Simulation summary

compound; symmetry; functional; result
MoSiC2; P6_3mc, #186; SCAN; unit cell volume (8 atoms) 92.57 Å³
Ba2NbO4; I4/mmm, #139; r²SCAN+rVV10; "volume of the conventional unit cell 223.0 Å³; number of atoms in the cell 14"
CoPt7Ge4; Pm, #6; PET-OMat-S (machine-learned potential); "unit cell volume 184.4 Å³; number of atoms in the cell 12"
CsCl-type RbBr; Pm-3m, #221; MACE-MPA-0 (machine-learned potential); "unit-cell volume 73.45 Å³; number of atoms in the cell 2"
MgZn6O7; C2/m, #12; GGA-PBE; cell volume (28 atoms) 282.1 Å³
Fe3Zn; Pm-3m; PET-OMat-S (machine-learned potential); "volume of the conventional unit cell (4 atoms) 48.69 Å³; volume per atom 12.17 Å³"
Cr6Fe11C5; C2/m; GGA-PBE; "cell volume V 417.6 Å³; number of atoms in the cell 44"
GeBi2Te4; R3m, #160; LDA; "volume of the unit cell (hexagonal axes) 651.4 Å³; number of formula units Z 3"